First-principles data

formula	symmetry	functional	unit cell volume (24 atoms) [Å³]
W2Mo2NbCrC6	Cm	SevenNet-l3i5 (machine-learned potential)	247.4